Calculations on a (312)-oriented surface of Ti7Mn8Sn5 intermetallic [I4/m, #87] with r²SCAN yield an E_vac − E_F of 4.21 eV.